DFT results

With r2SCAN+D3(BJ), we obtain for Ga3AsBi2 in No. 156 a volume of the unit cell (Z = 1) of 170.2 Å³.
With WC, we obtain for CsCu2Br3 in No. 63 (remark: doubtful: it relaxed to a cell whose proportions differ from the given one's by over 8%) a volume of the unit cell of 674.5 Å³, a number of atoms in the cell of 24 and a volume per atom of 28.10 Å³.
Calculations on PdTe5 in No. 12 with PET-MAD-S 1.6 (machine-learned potential) (remark: doubtful: it relaxed to a cell whose proportions differ from the given one's by over 8%) yield a volume of the unit cell of 361.5 Å³ and a number of atoms in the cell of 12.
With GGA-PBEsol, we obtain for TiGe in No. 194 a volume of the unit cell (Z = 2) of 83.41 Å³.
With GGA-PBEsol, we obtain for wurtzite aluminum arsenide a volume of the unit cell (4 atoms) of 91.85 Å³.
Calculations on CaInO2Cl in No. 12 with MACE-MPA-0 (machine-learned potential) yield a volume of the unit cell of 386.7 Å³ and a number of atoms in the cell of 20.
Calculations on ZrTiVSi3 in No. 38 with PET-MAD-S 1.6 (machine-learned potential) yield a volume of the unit cell (Z = 2) of 186.5 Å³.
Calculations on La2ScAlO6 in No. 187 with GGA-PBE yield a volume of the unit cell (Z = 1) of 145.4 Å³.